DFT results

We ran DFT (PBEsol) on La2PbSnO6 (space group R-3) and found that its mean long-wavelength refractive index is 2.281 and its birefringence Δn (n$_e$ − n$_o$) is -0.197.
When LaGe2NbO8 (space group I-4m2) is calculated with DFT (PBEsol), the mean long-wavelength refractive index is 2.221 and the birefringence Δn (n$_e$ − n$_o$) is 0.129.